Simulation summary

## AgAuNiSn in P3m1
HSE06 results
cell volume: 70.69 Å³
number of atoms in the cell: 4
volume per atom: 17.67 Å³

## Mg2AsI in R-3m
r2SCAN+rVV10 results
cell volume (hexagonal axes, 12 atoms): 296.5 Å³
volume per atom: 24.71 Å³

## CuHS in Aem2
r2SCAN+D3(BJ) results
cell volume (Z = 4): 179.9 Å³

## GeSeS in Pmm2
r2SCAN+rVV10 results
cell volume: 72.87 Å³
number of formula units Z: 1

## NpFe2Si2 in I4/mmm
r²SCAN results
cell volume (10 atoms): 157.1 Å³
volume per atom: 15.71 Å³

## Pb4S3Se in I4/mmm
PET-MAD-S 1.6 (machine-learned potential) results
cell volume: 439.4 Å³
number of atoms in the cell: 16

## Sb2Se2Te in R-3m
LDA results
cell volume (hexagonal axes): 409.5 Å³
number of atoms in the cell: 15

## half-Heusler LiMgBi
r²SCAN results
cell volume: 309.8 Å³
number of formula units Z: 4
volume per atom: 25.82 Å³